First-principles data

With BEEF-vdW, we obtain for Y2Zr2Se3S3 (space group #6) a volume of the conventional unit cell of 258.0 Å³, a number of formula units Z of 1 and a volume per atom of 25.80 Å³.